Calculated properties

- Sr₁₁Ir₄O₂₄ (space group I4₁/a, tetragonal): DFT (r2SCAN) O-projected spin moment magnitude from a calculation with spin-orbit coupling 0.13 μB, total ms (with SOC) 3.97 μB per formula unit
- CaMn₂I₆ (space group P3̄1m, trigonal): r2SCAN+U+rVV10 Mn-projected spin moment magnitude from a calculation with spin-orbit coupling 4.64 μB
- CrSnSeF₂ (space group P4/mmm, tetragonal): DFT (r2SCAN) Cr-projected spin moment magnitude from a calculation with spin-orbit coupling 3.05 μB, total ms (with SOC) 4.00 μB per formula unit
- Ni₃TeO₆ (space group R3̄, rhombohedral): r2SCAN+U Ni-projected spin moment magnitude from a calculation with spin-orbit coupling 1.69 μB
- Rb₃Sr₂PuO₆ (space group C2/m, monoclinic): r2SCAN+U Pu-projected spin moment magnitude from a calculation with spin-orbit coupling 2.65 μB, total ms (with SOC) 2.84 μB per formula unit
- CrTe₂ (space group P6₃/mmc, hexagonal): r2SCAN+rVV10 Cr-projected spin moment magnitude from a calculation with spin-orbit coupling 2.81 μB
- Ta₂VB₆ (space group P6/mmm, hexagonal): DFT (r2SCAN) V-projected spin moment magnitude from a calculation with spin-orbit coupling 0.43 μB
- ZnPtF₅ (space group C2/c, monoclinic): DFT (r2SCAN) Pt-projected spin moment magnitude from a calculation with spin-orbit coupling 0.38 μB
- InCm₂SbO₇ (space group Imma, orthorhombic): DFT (r2SCAN) Cm-site μ_spin magnitude (incl. SO coupling) 6.17 μB
- Pb₂OsO₅ (space group Immm, orthorhombic): DFT (r2SCAN) Os-projected spin moment magnitude from a calculation with spin-orbit coupling 0.51 μB
- Co₅Ir₄ (space group I4/mmm, tetragonal): DFT (r2SCAN) Ir-projected spin moment magnitude from a calculation with spin-orbit coupling 0.25 μB, total ms (with SOC) 9.89 μB per formula unit
- BaHgMnBr₄ (space group P2₁/m, monoclinic): r2SCAN+U+rVV10 Mn-projected spin moment magnitude from a calculation with spin-orbit coupling 4.38 μB
- Cs₃Li₂PuBr₉ (space group P3̄m1, trigonal): r2SCAN+U Pu-projected spin moment magnitude from a calculation with spin-orbit coupling 3.83 μB
- KTlMnCl4 (space group P21/m): r2SCAN+U+rVV10 Mn-projected spin moment magnitude from a calculation with spin-orbit coupling 4.29 μB
- ThHBr₂ (space group R3m, rhombohedral): r2SCAN+rVV10 Th-projected spin moment magnitude from a calculation with spin-orbit coupling 0.25 μB
- Bi₂FeF₈ (space group C2/m, monoclinic): r2SCAN+U+rVV10 Fe-projected spin moment magnitude from a calculation with spin-orbit coupling 3.52 μB
- Ra₂UF₈ (space group C2/m, monoclinic): r2SCAN+U U-projected spin moment magnitude from a calculation with spin-orbit coupling 1.59 μB, total ms (with SOC) 1.92 μB per formula unit
- 6H-perovskite NaBa₃Ir₂O₉: DFT (r2SCAN) Ir-projected spin moment magnitude from a calculation with spin-orbit coupling 0.89 μB
- PbMgMn2F8 (space group Cmmm): r2SCAN+U Mn-projected spin moment magnitude from a calculation with spin-orbit coupling 4.24 μB
- Rb₂SrUSe₄ (space group P2/m, monoclinic): r2SCAN+rVV10 U-projected spin moment magnitude from a calculation with spin-orbit coupling 1.89 μB, total ms (with SOC) 1.91 μB per formula unit
- TaCrGe (space group Pnma, orthorhombic): DFT (r2SCAN) Ta-projected spin moment magnitude from a calculation with spin-orbit coupling 0.16 μB, Cr-projected spin moment magnitude from a calculation with spin-orbit coupling 2.56 μB
- NaPbMnO4 (space group Imma): r2SCAN+U Mn-projected spin moment magnitude from a calculation with spin-orbit coupling 3.41 μB
- MnAt₂ (space group P3̄m1, trigonal): r2SCAN+rVV10 Mn-projected spin moment magnitude from a calculation with spin-orbit coupling 4.54 μB
- Cs2AgU2S6 (space group C2/m): r2SCAN+rVV10 U-projected spin moment magnitude from a calculation with spin-orbit coupling 1.42 μB, total ms (with SOC) 2.78 μB per formula unit
- monoclinic Gd₂W₃O₁₂: DFT (r2SCAN) Gd-projected spin moment magnitude from a calculation with spin-orbit coupling 6.85 μB, total ms (with SOC) 13.95 μB per formula unit
- TaCrAl (space group Imma): DFT (r2SCAN) Cr-projected spin moment magnitude from a calculation with spin-orbit coupling 2.22 μB
- Rb₂RhNp₂S₆ (space group C2/m, monoclinic): r2SCAN+rVV10 Np-projected spin moment magnitude from a calculation with spin-orbit coupling 3.09 μB, total ms (with SOC) 6.74 μB per formula unit
- LaMnIrGe2 (space group I-4m2): DFT (r2SCAN) Mn-projected spin moment magnitude from a calculation with spin-orbit coupling 3.56 μB
- LiBaNpF₈ (space group I4̄, tetragonal): DFT (r2SCAN) Np-projected spin moment magnitude from a calculation with spin-orbit coupling 1.63 μB, total ms (with SOC) 1.82 μB per formula unit
- Pb₂MnInBr₈ (space group P2/m, monoclinic): r2SCAN+U+rVV10 Mn-projected spin moment magnitude from a calculation with spin-orbit coupling 4.55 μB, In-projected spin moment magnitude from a calculation with spin-orbit coupling 0.23 μB
- GaPaCl₅ (space group C2/c, monoclinic): r2SCAN+rVV10 Pa-projected spin moment magnitude from a calculation with spin-orbit coupling 0.85 μB
- U₄Pt₁₁Ga₂₀ (space group C2/m, monoclinic): DFT (r2SCAN) U-projected spin moment magnitude from a calculation with spin-orbit coupling 2.19 μB